## Ga5RhZr3 in P-62m, hexagonal
DFT (r2SCAN) results
lattice constant a: 6.642 Å
lattice constant c: 4.048 Å
density: 7.786 g/cm³
mean distance to the nearest neighbour: 2.622 Å

## Ba3S2Se in P-3m1, trigonal, hole carriers
HSE06 + SOC results
highest power factor over relaxation time (with a coefficient of at least 100 microvolt per K, 300 K): 11 ×10¹⁰ W/(m K² s)